{"formula": "C15 HfV2", "sg": "Fd-3m", "xc": "rMS-RPBEl", "density of states within about 0.2 eV of the Fermi level [states/eV per atom]": 2.224}
{"formula": "orthorhombic La2In3Sn3", "sg": "Pmmm", "xc": "r²SCAN", "colour CIELAB (L*)": 87, "colour CIELAB (a*)": 1, "colour CIELAB (b*)": 5, "colour CIELAB (C*)": 5}
{"formula": "rhombohedral ordered Sr0.4Ca0.6O", "sg": "R-3m", "xc": "r²SCAN", "density [g/cm³]": 4.17, "energy above competing phases [meV/atom]": 49, "cohesive energy [eV/atom]": 5.48}
{"formula": "trigonal Hf10Si7", "sg": "P-31m", "xc": "r²SCAN", "states at the Fermi level [per eV per atom]": 0.41}
{"formula": "Ta3AlC2 MAX phase", "case": "indium-for-tantalum substitution (3-fold site), site fraction 1/24", "xc": "GGA-PBEsol", "substitution energy [eV]": 4.0}
{"formula": "monoclinic FrTiI3", "sg": "C2/m", "xc": "r²SCAN+U+rVV10", "nearest neighbours (Ti–I) [Å]": 2.92, "nearest neighbours (Fr–I) [Å]": 4.11}
{"formula": "hexagonal Fr3V2Br9", "sg": "P63/mmc", "xc": "r²SCAN+U+rVV10", "energy above hull [meV/atom]": 0.0, "density [g/cm³]": 5.25, "formation energy with spin-orbit coupling [eV/atom]": -1.527}
{"formula": "MgBr2 on ZrNCl", "xc": "r²SCAN+rVV10 with HSE06 band edges", "electron barrier from the lower sheet into the upper [eV]": 2.40}